Ca₃N₄U [I4/mmm] by HSE → unit cell volume (16 atoms) 234.2 Å³, volume per atom 14.64 Å³
BeP₂Ti₃ [Pnma] by r²SCAN → unit cell volume (24 atoms) 316.8 Å³
Ag₄Al [Immm] by r²SCAN → unit cell volume (Z = 2) 168.0 Å³, volume per atom 16.80 Å³
CuSc [Cmcm] by GGA-PBEsol → unit cell volume 136.7 Å³, number of atoms in the cell 8
S₃Sc₂Y [P3̄m1] by WC → unit cell volume 109.1 Å³, number of formula units Z 1, volume per atom 18.18 Å³
orthorhombic BaCl₂ [Pnma] by GGA-PBE → unit cell volume 365.2 Å³, number of formula units Z 4
Mo₂PdPt₃ [Pmm2] by r²SCAN → unit cell volume 90.18 Å³, number of formula units Z 1
F₁₈Pb₃Ti₄ [R3̄] by r²SCAN → unit cell volume (hexagonal axes, 75 atoms) 1140 Å³
Co3Rh2 [I4/mmm] by r²SCAN → unit cell volume (10 atoms) 123.5 Å³
PtS₈Sn₂Ti [Cm] by r2SCAN+rVV10 → unit cell volume (Z = 2) 509.6 Å³
Cs2HfCl2I4 [C2/m] by r2SCAN+D3(BJ) → unit cell volume 712.5 Å³, number of atoms in the cell 18, volume per atom 39.58 Å³
As₃HfHgLa [P2₁/m] by optB88-vdW → unit cell volume (12 atoms) 287.7 Å³
Al₃Mg₃Zn [P6₃/m] by GGA-PBEsol → unit cell volume 254.1 Å³, number of formula units Z 2
Ag₄FSe₂ [Cmcm] by r²SCAN → unit cell volume 535.6 Å³, number of formula units Z 4
Mn2CoCuAs2 [I-42d] by r²SCAN → unit cell volume 362.6 Å³, number of atoms in the cell 24
Ge₄InPd₂Y₄ [C2/m] by r²SCAN → unit cell volume (Z = 2) 457.8 Å³
HfO₄Ti [P4/nbm] by PET-OMAD-S (machine-learned potential) → unit cell volume 122.9 Å³, number of atoms in the cell 12, volume per atom 10.24 Å³
HfNb₂Pd₉ [I4/mmm] by r²SCAN → unit cell volume 371.3 Å³, number of atoms in the cell 24
ZrSnS4 [P2/m] by PET-MAD-S 1.6+D3(BJ) (machine-learned potential) → unit cell volume 138.0 Å³, number of formula units Z 1, volume per atom 23.00 Å³
Li₂S₃Ti [Immm] by r²SCAN → unit cell volume 193.7 Å³, number of atoms in the cell 12
O₄SiTi [P4̄2₁m] by MACE-MPA-0 (machine-learned potential) → unit cell volume (12 atoms) 110.5 Å³
LiRh₇ [Fm3̄m] by r²SCAN → unit cell volume 430.2 Å³, number of atoms in the cell 32
NaO [C2/m] by LDA → unit cell volume 103.5 Å³, number of atoms in the cell 8, volume per atom 12.94 Å³
alpha-quartz GeO2 [P3221] by PET-OMat-S (machine-learned potential) → unit cell volume 129.5 Å³, number of atoms in the cell 9